Formula; Symmetry; Theory; Result
Zn5Ga2Al; Pbam, #55; r²SCAN; "unscreened plasma energy of free electrons 10.82 eV; least unscreened plasma energy over polarisations 10.34 eV; lowest plasmon 13.54 eV; plasmonic quality −ε1/ε2 at 633 nm 0.99; sunlight absorbed by an opaque piece 11 %; daylight through a 10 nm film 9 %"
Ca2Pt2Zn15; R-3m; r²SCAN; "unscreened plasma energy of free electrons 4.14 eV; least unscreened plasma energy over polarisations 3.77 eV; lowest plasmon 11.92 eV; plasmonic quality −ε1/ε2 at 633 nm 1.0; sunlight absorbed by an opaque piece 26 %; daylight through a 10 nm film 25 %"
MgRuIn4; I4/mcm; r²SCAN; "unscreened plasma energy of free electrons 3.82 eV; least unscreened plasma energy over polarisations 3.64 eV; lowest plasmon 12.53 eV; sunlight absorbed by an opaque piece 41 %; daylight through a 10 nm film 22 %; width of hyperbolic range 0.00 eV"
Hf2MoGa5; I4/mmm, #139; r²SCAN; "unscreened plasma energy of free electrons 5.07 eV; least unscreened plasma energy over polarisations 4.21 eV; lowest plasmon 16.49 eV; plasmonic quality −ε1/ε2 at 633 nm 0.10; sunlight absorbed by an opaque piece 38 %; daylight through a 10 nm film 21 %"
TaSe3; Pmmn, #59; r2SCAN+rVV10; "unscreened plasma energy of free electrons 3.38 eV; least unscreened plasma energy over polarisations 0.79 eV; lowest plasmon 20.65 eV; sunlight absorbed by an opaque piece 61 %; daylight through a 10 nm film 41 %; width of hyperbolic range 0.64 eV"
CaLaPt2; Fm-3m, #225; r²SCAN; "unscreened plasma energy of free electrons 5.55 eV; lowest plasmon 10.68 eV; plasmonic quality −ε1/ε2 at 633 nm 0.03; sunlight absorbed by an opaque piece 45 %; daylight through a 10 nm film 28 %; mean interband ε2 from 800 to 2500 nm 7.2"
RhAuZn4; Immm; r²SCAN; "unscreened plasma energy of free electrons 5.20 eV; least unscreened plasma energy over polarisations 4.19 eV; lowest plasmon 14.11 eV; plasmonic quality −ε1/ε2 at 633 nm 0.20; sunlight absorbed by an opaque piece 40 %"
YZn12; I4/mmm, #139; r²SCAN; "unscreened plasma energy of free electrons 5.91 eV; least unscreened plasma energy over polarisations 5.12 eV; lowest plasmon 12.29 eV; sunlight absorbed by an opaque piece 32 %; daylight through a 10 nm film 10 %; width of hyperbolic range 0.00 eV"
LaCu3O4; Pm-3n; r2SCAN+U; "unscreened plasma energy of free electrons 1.98 eV; lowest plasmon 1.26 eV; width of clear window above plasmon 1.16 eV; sunlight absorbed by an opaque piece 75 %; daylight through a 10 nm film 87 %; mean interband ε2 from 800 to 2500 nm 2.9"
LaRhSi; Pnma; r²SCAN; "unscreened plasma energy of free electrons 1.55 eV; least unscreened plasma energy over polarisations 1.50 eV; lowest plasmon 14.77 eV; sunlight absorbed by an opaque piece 48 %; daylight through a 10 nm film 23 %; width of hyperbolic range 0.00 eV"
Ca2Au9Zn3; C222; r²SCAN; "unscreened plasma energy of free electrons 5.26 eV; least unscreened plasma energy over polarisations 5.13 eV; plasmonic quality −ε1/ε2 at 633 nm 0.81; sunlight absorbed by an opaque piece 30 %; daylight through a 10 nm film 26 %; width of hyperbolic range 0.00 eV"
Pd9Al2Sn; P4/mmm; r²SCAN; "unscreened plasma energy of free electrons 4.23 eV; least unscreened plasma energy over polarisations 4.03 eV; plasmonic quality −ε1/ε2 at 633 nm 0.12; sunlight absorbed by an opaque piece 38 %; daylight through a 10 nm film 16 %; width of hyperbolic range 0.00 eV"
BaMg2Si; P4/nmm, #129; r²SCAN; "unscreened plasma energy of free electrons 2.56 eV; least unscreened plasma energy over polarisations 1.11 eV; lowest plasmon 11.03 eV; sunlight absorbed by an opaque piece 50 %; daylight through a 10 nm film 21 %; width of hyperbolic range 0.07 eV"
LaNi2In; Pmma, #51; r²SCAN; "unscreened plasma energy of free electrons 3.60 eV; least unscreened plasma energy over polarisations 3.26 eV; lowest plasmon 12.11 eV; plasmonic quality −ε1/ε2 at 633 nm 0.06; sunlight absorbed by an opaque piece 39 %; daylight through a 10 nm film 25 %"
ZrNi6Ga; P4/mmm, #123; r²SCAN; "unscreened plasma energy of free electrons 3.00 eV; lowest plasmon 15.32 eV; plasmonic quality −ε1/ε2 at 633 nm 0.25; sunlight absorbed by an opaque piece 38 %; daylight through a 10 nm film 17 %; width of hyperbolic range 0.00 eV"
Ba2Mg4Sn3Ge; P-4m2; r²SCAN; "unscreened plasma energy of free electrons 4.16 eV; least unscreened plasma energy over polarisations 0.67 eV; lowest plasmon 11.19 eV; sunlight absorbed by an opaque piece 49 %; daylight through a 10 nm film 25 %; width of hyperbolic range 0.96 eV"
TaVWMo3; P21/m; r²SCAN; "unscreened plasma energy of free electrons 6.54 eV; least unscreened plasma energy over polarisations 6.24 eV; lowest plasmon 15.47 eV; plasmonic quality −ε1/ε2 at 633 nm 0.06; sunlight absorbed by an opaque piece 34 %; daylight through a 10 nm film 16 %"
Pd6CuAg; P4/mmm, #123; r²SCAN; "unscreened plasma energy of free electrons 6.23 eV; least unscreened plasma energy over polarisations 6.11 eV; lowest plasmon 7.47 eV; plasmonic quality −ε1/ε2 at 633 nm 0.70; sunlight absorbed by an opaque piece 28 %; daylight through a 10 nm film 25 %"
Mg5Cu4Ag; P4/mmm, #123; r²SCAN; "unscreened plasma energy of free electrons 8.25 eV; least unscreened plasma energy over polarisations 7.93 eV; lowest plasmon 11.52 eV; plasmonic quality −ε1/ε2 at 633 nm 0.81; sunlight absorbed by an opaque piece 18 %; daylight through a 10 nm film 21 %"
PuMo2Si2C; P4/mmm, #123; r²SCAN; "unscreened plasma energy of free electrons 2.51 eV; least unscreened plasma energy over polarisations 2.26 eV; lowest plasmon 17.68 eV; sunlight absorbed by an opaque piece 45 %; daylight through a 10 nm film 21 %; width of hyperbolic range 0.00 eV"
CaLa2YS4; P2/m, #10; r²SCAN; "unscreened plasma energy of free electrons 4.31 eV; least unscreened plasma energy over polarisations 4.07 eV; lowest plasmon 11.82 eV; plasmonic quality −ε1/ε2 at 633 nm 0.60; sunlight absorbed by an opaque piece 42 %; daylight through a 10 nm film 75 %"
CaPt2InSn; P21/m; r²SCAN; "unscreened plasma energy of free electrons 4.46 eV; least unscreened plasma energy over polarisations 3.64 eV; lowest plasmon 12.04 eV; plasmonic quality −ε1/ε2 at 633 nm 0.73; sunlight absorbed by an opaque piece 34 %; daylight through a 10 nm film 32 %"
Hf4Ag3Au; P4mm; r²SCAN; "unscreened plasma energy of free electrons 3.83 eV; least unscreened plasma energy over polarisations 3.29 eV; lowest plasmon 11.99 eV; sunlight absorbed by an opaque piece 47 %; daylight through a 10 nm film 19 %; width of hyperbolic range 0.00 eV"
GaNb2Te4; C2/m, #12; r2SCAN+rVV10; "unscreened plasma energy of free electrons 2.35 eV; least unscreened plasma energy over polarisations 1.59 eV; lowest plasmon 17.88 eV; sunlight absorbed by an opaque piece 57 %; daylight through a 10 nm film 31 %; width of hyperbolic range 0.00 eV"